DFT results

PtCuAl3 (P3m1) / r²SCAN / E_f -0.7 eV per atom
hafnium niobium nitride HfNb₃N₄ (P6̄m2) / LDA / E_f -1.6 eV per atom
beta-NaFeO2-type MgSiN₂ / r²SCAN / E_f -1.4 eV per atom
lanthanum chromium germanide LaCrGe₃ (P6₃/mmc) / r²SCAN / E_f -0.5 eV per atom
lead mercury fluoride Pb₂HgF₆ (P6̄2m) / r²SCAN / E_f -2.2 eV per atom
LiAlO2 (P63mc) / r²SCAN / E_f -2.9 eV per atom; vs measured: LiAlO2 (γ, P41212): formation enthalpy = -1188.7 kJ/mol (298.15 K, solution calorimetry)
CsAgCl2 (P4/nmm) / HSE06 / E_f -1.4 eV per atom
manganese chromium ruthenium oxide Mn₂CrRuO₆ (R3) / r²SCAN+U / E_f -1.9 eV per atom
calcium aluminum germanide CaAl₂Ge₂ (P3̄m1) / r²SCAN / E_f -0.5 eV per atom
ZrVO3(AsO4) (R3) / r²SCAN / E_f -2.5 eV per atom
PN₃S₂Cl₄ (P2₁/m) / r²SCAN+D4 / E_f -0.2 eV per atom
Ni2GaO4 (Fd-3m) / r²SCAN+U / E_f -1.5 eV per atom
URh2Ge2 (P4/nmm), no spin / r²SCAN / E_f -0.5 eV per atom
lithium silver iron fluoride LiAg₂FeF₆ (Fm3̄m) / HSE06 / E_f -2.1 eV per atom
copper tungsten oxide Cu₂WO₄ (P2/c) / r²SCAN+rVV10 / E_f -1.5 eV per atom
rubidium tungsten oxide Rb₂W₂O₇ (P2₁/c) / r²SCAN / E_f -2.4 eV per atom
ThCuBi (P63/mmc) / r²SCAN+rVV10 / E_f -0.4 eV per atom
sodium copper manganese oxide Na₄CuMn₅O₁₀ (P1̄) / r²SCAN+U / E_f -1.9 eV per atom
magnesium cadmium tantalum oxide Mg₃CdTa₂O₉ (P3) / r²SCAN+rVV10 / E_f -2.9 eV per atom
cadmium selenide CdSe (Fm3̄m) / r²SCAN / E_f -0.6 eV per atom; vs measured: CdSe (P63mc): formation enthalpy = -136.1 kJ/mol (298 K)
lithium titanium vanadium oxide Li₃TiV₂O₆ (C2/m) / r²SCAN+U / E_f -2.6 eV per atom
TiGeSi (Fdd2) / revPBE (remark: doubtful: it includes the strain energy of another functional's geometry) / E_f -0.4 eV per atom
PaRh6As4 (P-6m2) / PBE / E_f -0.6 eV per atom
magnesium zinc silicide MgZnSi (F4̄3m) / r²SCAN / E_f -0.1 eV per atom